DFT results

* Na3Ca2SbO6 in Fddd: r2SCAN splitting of the top two valence bands 0.00 eV
* RbTaCl₆ in #15: r²SCAN+rVV10 splitting of the top two valence bands 0.00 eV
* chalcopyrite ZnSiAs2 in I-42d: r2SCAN splitting of the top two valence bands 0.06 eV
* RbCO₂N₅ in #9: r2SCAN splitting of the top two valence bands 0.00 eV
* SrYGaS4 in P21/m: r2SCAN splitting of the top two valence bands 0.38 eV
* TbPS in #62: r2SCAN splitting of the top two valence bands 0.00 eV
* LiNb₃Rh₄Bi₄ in #121: r2SCAN splitting of the top two valence bands 0.01 eV
* NaPtNpO₆ in #163: r2SCAN splitting of the top two valence bands 0.00 eV
* PaI₄F in #87: r²SCAN+rVV10 splitting of the top two valence bands 0.22 eV
* CuPCl in #166: r²SCAN+rVV10 splitting of the top two valence bands 0.00 eV
* C₁₄H₆K₂O₁₈Tb₂ in #2: r²SCAN+rVV10 splitting of the top two valence bands 0.13 eV
* K₃Ag(SCN)₄ in #14: r2SCAN splitting of the top two valence bands 0.00 eV
* spinel CaY₂S₄: r²SCAN+rVV10 splitting of the top two valence bands 0.00 eV
* Ca₄AsCl₅ in #12: r²SCAN+rVV10 splitting of the top two valence bands 0.69 eV
* Li₂TlAlTe₄ in #82: r²SCAN+rVV10 splitting of the top two valence bands 0.00 eV
* Ag₂Sc₂SnS₆ in #12: r2SCAN splitting of the top two valence bands 0.45 eV